At the the study of a defect in DD-RSH-CAM (with r²SCAN's lattice and size correction) level, Ba_Sr in tetragonal BaSrTi2O6 (BST50) (space group No. 107) shows a defect's donor level by DD-RSH-CAM, below the conduction-band bottom of 3.49 eV and a defect's deepest level by DD-RSH-CAM, from the nearer band edge of 0.87 eV.
At the the study of a defect in DD-RSH-CAM (with r²SCAN+rVV10's lattice and size correction) level, P_Te in rhombohedral Ga7Te10 (space group No. 155) shows a defect's donor level by DD-RSH-CAM, below the conduction-band bottom of 1.26 eV, a defect's acceptor level by DD-RSH-CAM, above the valence-band top of 0.49 eV and a defect's deepest level by DD-RSH-CAM, from the nearer band edge of 0.49 eV.